Calculated properties

| Formula | Symmetry | Case | measured | Method | Result |
|---|---|---|---|---|---|
| Ag2Zn2TeO6 | C2/m | electrons | - | HSE06 + SOC | Seebeck coefficient at 600 K and a carrier concentration of 1e+18 cm⁻³ -475 μV K⁻¹; Seebeck coefficient at 600 K and a carrier concentration of 1e+19 cm⁻³ -280 μV K⁻¹; Seebeck coefficient at 600 K and a carrier concentration of 1e+20 cm⁻³ -112 μV K⁻¹ |
| AgTaS3 | Cmcm | - | AgTaS3 (phase not stated): density = 6.82 g/cm³ (orthorhombic, layered) | r2SCAN | modulus of rigidity (G) 38.8 GPa; modulus of elasticity in tension 102 GPa; ν 0.32; density 6.86 g/cm^3; bulk modulus (K) 88.1 GPa; universal anisotropy index (5G_V/GR + KV/KR − 6) 3.6 |
| (101)-oriented ScMgAl2 surface | P4/mmm | - | - | r²SCAN+rVV10 | WF 3.7 eV |
| A-site-ordered perovskite SrCu3Fe4O12 | - | - | - | r2SCAN | Cu–O nearest-neighbor distance 1.93 Å; Fe–O nearest-neighbor distance 1.93 Å; Sr–O nearest-neighbor distance 2.60 Å |
| MgTaCu2 | P4/mmm | - | - | MACE-MPA-0 (machine-learned potential) | lowest zone-center optical phonon frequency (negative if imaginary) 106.5 cm-1 |
| Cs2LiAl3F12 | R-3m | - | - | r2SCAN | electron DOS mass mde 0.50 m0; effective conduction band density of states (300 K) 9e+18 cm^-3; energy separation between the two lowest conduction bands 1.42 eV; mh 13 m0; hole density-of-states effective mass 23 m0; hole effective density of states (Nv) at room temperature 2.8e+21 cm^-3 |
| CsRbAl2Br8 | R-3 | - | - | r²SCAN+rVV10 shifted to the HSE06 gap | photon energy hν at the 1 per micron onset of direct absorption 5.92 eV; computed blueshift of the absorption onset from the bandgap 0.23 eV; photon energy hν at the 10 per micron onset of direct absorption 6.57 eV; 589 nm absorption coefficient due to k-conserving transitions 0.00 per μm; ideal PCE at 0.5 μm absorber thickness (direct transitions only) 0.0 % |
| Y4Rh3Zn | Pmmm | - | - | r2SCAN | plasma energy ħω_p 4.34 eV; √⟨v_F²⟩ 5.58 ×10⁵ m/s; ρ·λ 15.3 ×10⁻¹⁶ Ω m²; lowest plasma frequency ωp 4.00 eV; highest plasma frequency ωp in any direction 4.92 eV; resistivity–mean free path product along the best axis 12.6 ×10⁻¹⁶ Ω m² |